Crystal; Symmetry; Functional; Remark; Net moment [μB/formula unit]
SrCa6Pd3O12; P1; r²SCAN; -; 0.00
Ni3Cd; Pmm2; GGA-PBEsol; another spin order may be lower; 0.85
Ag2TiCrS4; P2/m; optB86b-vdW; another spin order may be lower; 2.14
Cr4ReB3; I4/mcm; r²SCAN; -; 0.00